First-principles data

Formula & Space group & Method & Remark & Result \\
\hline
MgF2 & Pbcn & r2SCAN meta-GGA & - & magnetic moment 0.00 μB/formula unit \\
aluminum molybdate (Al$_2$Mo$_3$O$_{12}$) & R$\bar{3}$ & r2SCAN meta-GGA & - & magnetic moment 0.00 μB/formula unit \\
L12 FePt$_3$ & - & DFT-LDA & not the ground state & total magnetic moment 3.97 μB/formula unit \\
BaSrUCoO6 & F-43m & DFT (PBEsol) & doubtful; another spin order may be lower & total spin moment 3.0 μB per formula unit \\
RbTi$_3$N$_4$ & R$\bar{3}$m & DFT (PBEsol) & - & total spin moment per formula unit 0.00 μB \\
Ir$_3$Co & R$\bar{3}$m & DFT-LDA & - & total magnetic moment per formula unit 1.45 μB \\
AgTiF$_5$ & C2 & r2SCAN meta-GGA & - & total magnetic moment 0.00 μB per formula unit \\
Ag$_{16}$Cd$_7$CrSi$_8$O$_{32}$ & C2 & r2SCAN meta-GGA & - & net moment 0.00 μB/formula unit \\
Si$_3$O$_3$(PO$_4$)$_2$ & P1 & r²SCAN+rVV10 & - & total magnetic moment 0.00 μB per formula unit \\
Cu$_{16}$PdB$_{16}$Se$_{15}$S$_{16}$ & P1 & r²SCANh & - & magnetic moment per formula unit 0.00 μB \\
PtSbP & P2$_1$3 & r²SCANh & - & total magnetic moment 0.00 μB/formula unit \\
BiMg$_{15}$ScSi$_7$O$_{32}$ & Cm & r²SCAN0 & - & magnetic moment 0.00 μB per formula unit \\
LiCr2InF8 & I422 & DFT (PBE) & another spin order may be lower & magnetic moment per formula unit 8.00 μB \\
Ta$_2$CuC & P6$_3$/mmc & DFT (PBEsol) & - & total magnetic moment per formula unit 0.00 Bohr magnetons \\
Zn$_4$KSbAs$_2$ & R$\bar{3}$m & r2SCAN meta-GGA & - & net magnetic moment 0.00 μB per formula unit \\
Li2ScAlO4 & P2/m & r2SCAN meta-GGA & - & net magnetic moment 0.00 μB/formula unit \\
Ti$_3$In$_2$Pb & Pmma & r2SCAN meta-GGA & - & total magnetic moment 0.00 μB/formula unit \\
HoCd$_3$Pb & Imma & r2SCAN meta-GGA & 4f moments left out & total magnetic moment 0.00 μB per formula unit \\
Tl$_3$FeCl$_5$ & I4/mcm & r2SCAN meta-GGA & - & total spin moment per formula unit 0.00 μB \\
Ta$_3$VOs$_2$B$_3$ & Pmma & DFT (PBE) & - & net moment 0.00 μB/formula unit \\
Ti12Si17As7 & Amm2 & r2SCAN meta-GGA & - & magnetic moment per formula unit 0.00 μB \\
CaHgBr$_4$ & C2/m & r²SCAN+rVV10 & - & total spin moment 0.00 μB/formula unit \\
Ca$_3$Ga$_2$S$_6$ & R$\bar{3}$m & r²SCAN+rVV10 & - & total spin moment per formula unit 0.00 μB \\
Ca$_2$PbSnSi$_2$O$_{10}$ & P2$_1$/m & r2SCAN meta-GGA & - & magnetic moment per formula unit 0.00 μB \\
SrCuMn$_2$O$_5$ & P2$_1$2$_1$2$_1$ & r²SCAN+U & - & total spin moment 0.00 μB per formula unit \\
YAl$_3$C$_3$ & P6$_3$/mmc & r2SCAN meta-GGA & - & net magnetic moment 0.00 μB per formula unit \\
NbVS$_4$ & C2/m & rVV10 & another spin order may be lower & magnetic moment 1.63 μB/formula unit \\
Y$_2$ZnTiO$_6$ & Pmmn & r²SCAN+U & - & total magnetic moment 0.00 μB per formula unit \\
Y$_2$Fe$_3$Al & R$\bar{3}$m & r2SCAN meta-GGA & - & total magnetic moment 0.00 μB per formula unit \\
GdGa$_3$O$_6$ & R3 & PBEsol+D3(BJ)+U & another spin order may be lower & magnetic moment 7.0 μB/formula unit \\
Li$_3$LuO$_3$ & R$\bar{3}$c & r2SCAN meta-GGA & - & magnetic moment 0.00 μB/formula unit \\
Cd$_4$MnSe$_4$Te & I$\bar{4}$ & HSE06 hybrid DFT & - & net moment 5.0 μB/formula unit \\